compound & space group & functional & result \\
\hline
C4 Hf1 Zr4 & I4/m, no. 87 & r2SCAN & unscreened Drude plasma frequency ħω_p 3.39 eV; lowest-energy plasmon 19.61 eV; solar absorptance αs (opaque) 53 %; daylight transmission at 10 nm thickness 30 %; hyperbolic window width 0.00 eV; interband ε2 averaged over 800–2500 nm 19 \\
Pt2TiAl & I4/mmm & r2SCAN & unscreened Drude plasma frequency ħω_p 4.98 eV; smallest eigenvalue of the unscreened plasma frequency tensor 2.59 eV; lowest-energy plasmon 13.21 eV; solar absorptance αs (opaque) 45 %; daylight transmission at 10 nm thickness 26 %; hyperbolic window width 0.28 eV \\
In8 Pd1 Sc2 & P4/mmm, no. 123 & r2SCAN & unscreened Drude plasma frequency ħω_p 4.94 eV; smallest eigenvalue of the unscreened plasma frequency tensor 3.49 eV; lowest-energy plasmon 12.12 eV; −ε′/ε″ (633 nm) 0.36; solar absorptance αs (opaque) 33 %; daylight transmission at 10 nm thickness 17 % \\
Ge2 Pt7 Y3 & Cmmm, no. 65 & r2SCAN & unscreened Drude plasma frequency ħω_p 3.45 eV; smallest eigenvalue of the unscreened plasma frequency tensor 2.80 eV; lowest-energy plasmon 13.80 eV; −ε′/ε″ (633 nm) 0.02; solar absorptance αs (opaque) 44 %; daylight transmission at 10 nm thickness 26 % \\
In7Bi & I4/mmm & r2SCAN & unscreened Drude plasma frequency ħω_p 7.81 eV; smallest eigenvalue of the unscreened plasma frequency tensor 7.10 eV; lowest-energy plasmon 11.16 eV; −ε′/ε″ (633 nm) 1.9; solar absorptance αs (opaque) 13 %; daylight transmission at 10 nm thickness 14 % \\
Sr2MgPt4Zn3 & P-4m2 & r2SCAN & unscreened Drude plasma frequency ħω_p 4.06 eV; smallest eigenvalue of the unscreened plasma frequency tensor 3.62 eV; −ε′/ε″ (633 nm) 0.35; solar absorptance αs (opaque) 38 %; daylight transmission at 10 nm thickness 30 %; hyperbolic window width 0.00 eV \\
Nb1 Ru1 Ta1 W1 & F-43m, no. 216 & r2SCAN & unscreened Drude plasma frequency ħω_p 3.97 eV; lowest-energy plasmon 15.66 eV; −ε′/ε″ (633 nm) 0.23; solar absorptance αs (opaque) 36 %; daylight transmission at 10 nm thickness 12 %; interband ε2 averaged over 800–2500 nm 47 \\
AgMo6Se8 & R-3 & r2SCAN & unscreened Drude plasma frequency ħω_p 1.47 eV; smallest eigenvalue of the unscreened plasma frequency tensor 1.41 eV; lowest-energy plasmon 21.61 eV; solar absorptance αs (opaque) 61 %; daylight transmission at 10 nm thickness 31 %; hyperbolic window width 0.00 eV \\
Mg1 N1 Y3 & R-3c, no. 167 & r2SCAN & unscreened Drude plasma frequency ħω_p 1.02 eV; smallest eigenvalue of the unscreened plasma frequency tensor 0.93 eV; lowest-energy plasmon 7.53 eV; solar absorptance αs (opaque) 54 %; daylight transmission at 10 nm thickness 31 %; hyperbolic window width 0.00 eV \\
Ba1 Se4 Zr2 & Cmcm, no. 63 & r2SCAN+rVV10 & unscreened Drude plasma frequency ħω_p 1.63 eV; smallest eigenvalue of the unscreened plasma frequency tensor 0.95 eV; lowest-energy plasmon 14.37 eV; solar absorptance αs (opaque) 67 %; daylight transmission at 10 nm thickness 53 %; hyperbolic window width 0.23 eV \\
Al1 Mg1 Ru1 & I4mm, no. 107 & r2SCAN & unscreened Drude plasma frequency ħω_p 4.46 eV; smallest eigenvalue of the unscreened plasma frequency tensor 4.22 eV; lowest-energy plasmon 17.37 eV; interband threshold energy Eib 0.46 eV; solar absorptance αs (opaque) 52 %; daylight transmission at 10 nm thickness 33 % \\
Sb1 Se5 Y5 & C2/m, no. 12 & r2SCAN+rVV10 & unscreened Drude plasma frequency ħω_p 3.62 eV; smallest eigenvalue of the unscreened plasma frequency tensor 3.11 eV; lowest-energy plasmon 1.49 eV; width Δ(ħω) of the transparency band above the plasmon 0.54 eV; solar absorptance αs (opaque) 64 %; daylight transmission at 10 nm thickness 78 % \\
Al4 La1 & I4/mmm, no. 139 & r2SCAN & unscreened Drude plasma frequency ħω_p 5.01 eV; smallest eigenvalue of the unscreened plasma frequency tensor 4.84 eV; lowest-energy plasmon 13.49 eV; −ε′/ε″ (633 nm) 0.11; solar absorptance αs (opaque) 35 %; daylight transmission at 10 nm thickness 18 % \\
Ge2 Ru2 Sc1 & I4/mmm, no. 139 & r2SCAN & unscreened Drude plasma frequency ħω_p 4.27 eV; smallest eigenvalue of the unscreened plasma frequency tensor 3.79 eV; lowest-energy plasmon 17.95 eV; solar absorptance αs (opaque) 49 %; daylight transmission at 10 nm thickness 30 %; hyperbolic window width 0.00 eV \\
Al2 Pt3 Zr1 & P63/mmc, no. 194 & r2SCAN & unscreened Drude plasma frequency ħω_p 4.12 eV; smallest eigenvalue of the unscreened plasma frequency tensor 3.45 eV; lowest-energy plasmon 17.18 eV; solar absorptance αs (opaque) 49 %; daylight transmission at 10 nm thickness 34 %; hyperbolic window width 0.00 eV \\
Al1 La2 Rh1 & Amm2, no. 38 & r2SCAN & unscreened Drude plasma frequency ħω_p 3.22 eV; smallest eigenvalue of the unscreened plasma frequency tensor 2.99 eV; lowest-energy plasmon 11.20 eV; −ε′/ε″ (633 nm) 0.41; solar absorptance αs (opaque) 36 %; daylight transmission at 10 nm thickness 25 % \\